First-principles data

Within hybrid DFT (HSE06), the (10-1) monoclinic Y2MnCrO6 surface (space group #14) (outermost layer 2 O, subsurface O, from the bulk band edges) is found to have a surface IP of 5.86 eV.
Within HISS, the (010) monoclinic Sc2MnNiO6 surface (space group #14) (film thickness 8.0 Å) (remark: not the ground state) is found to have a surface IP of 7.51 eV.